First-principles data

Crystal & Space group & Functional & Remark & Result \\
\hline
tetragonal CaCu$_2$Si$_2$ & I4/mmm, No. 139 & PBE & - & unit cell volume 165.2 Å³; number of atoms in the cell 10 \\
Ti3Ag & Pm-3n & rVV10 & - & unit cell volume (Z = 2) 137.0 Å³; volume per atom 17.12 Å³ \\
monoclinic In$_2$SeS & Cc, No. 9 & r2SCAN+rVV10 & - & unit cell volume 1632 Å³; number of formula units Z 16 \\
orthorhombic Mg$_2$Ge$_2$O$_4$(O$_2$) & Pmma, No. 51 & r2SCAN & - & unit cell volume 275.4 Å³; number of atoms in the cell 20 \\
tetragonal Ta$_{52}$SiSe$_{26}$ & P4, No. 75 & r2SCAN+D4 & - & unit cell volume (79 atoms) 1597 Å³; volume per atom 20.22 Å³ \\
hexagonal Ta$_2$NbWC$_4$ & P$\bar{6}$m2, No. 187 & PBE & - & unit cell volume 90.22 Å³; number of formula units Z 1; volume per atom 11.28 Å³ \\
LuPt2Al3 & P6/mmm & HSE06 & - & unit cell volume (Z = 1) 102.6 Å³; volume per atom 17.09 Å³ \\
trigonal Al$_6$P$_2$AsSb$_3$ & P3m1, No. 156 & PET-OMat-S (machine-learned potential) & - & unit cell volume 309.3 Å³; number of formula units Z 1; volume per atom 25.77 Å³ \\
tetragonal IrCoNiSi$_6$ & I4mm, No. 107 & PET-OMat-S (machine-learned potential) & - & unit cell volume (Z = 2) 249.7 Å³ \\
rhombohedral Pb$_4$MgS$_5$ & R$\bar{3}$m, No. 166 & PET-MAD-S 1.6 (machine-learned potential) & - & unit cell volume (hexagonal axes, 30 atoms) 746.4 Å³ \\
rhombohedral CaSnO$_2$ & R3m, No. 160 & PBE & - & unit cell volume (hexagonal axes, 12 atoms) 209.5 Å³; volume per atom 17.46 Å³ \\
BiMnTeO6 & C2 & r2SCAN+U & - & unit cell volume 236.0 Å³; number of atoms in the cell 18 \\
trigonal NaLiTi$_4$O$_6$ & P$\bar{3}$m1, No. 164 & MACE-MPA-0 (machine-learned potential) & - & unit cell volume 119.6 Å³; number of formula units Z 1 \\
orthorhombic GeS$_2$ & Fdd2, No. 43 & MACE-MPA-0 (machine-learned potential) & - & unit cell volume (Z = 24) 2125 Å³ \\
monoclinic Na$_3$CuF$_4$ & C2, No. 5 & r2SCAN+rVV10 & - & unit cell volume (32 atoms) 402.2 Å³ \\
rhombohedral Zr$_3$Nb$_3$N$_4$ & R32, No. 155 & PET-OMAD-S (machine-learned potential) & - & unit cell volume (hexagonal axes, 30 atoms) 392.1 Å³; volume per atom 13.07 Å³ \\
hexagonal Sc$_4$ZnGeC$_2$ & P$\bar{6}$m2, No. 187 & r2SCAN & - & unit cell volume (Z = 1) 134.8 Å³ \\
HfTa2W2Cr & C2/m & PET-OMat-S (machine-learned potential) & - & unit cell volume 207.7 Å³; number of formula units Z 2 \\
cotunnite-type MnF$_2$ & - & r2SCAN+rVV10 & not the ground state & unit cell volume (Z = 4) 126.4 Å³ \\
monoclinic InGa$_2$As$_3$ & C2, No. 5 & SevenNet-l3i5 (machine-learned potential) & - & unit cell volume 615.8 Å³; number of formula units Z 4 \\
ThCr2Si2-type PrCo2Si2 & I4/mmm & r2SCAN & - & unit cell volume (10 atoms) 157.0 Å³ \\
monoclinic SiC & C2/m, No. 12 & OFR2 & - & unit cell volume (Z = 8) 174.1 Å³ \\
La2MgNiO6 & C2/m & r2SCAN+U & - & unit cell volume (Z = 2) 228.0 Å³ \\
rhombohedral ordered In$_{0.5}$Ga$_{0.5}$N & R3m, No. 160 & PET-OMAD-S (machine-learned potential) & - & unit cell volume (hexagonal axes) 161.2 Å³; number of atoms in the cell 12 \\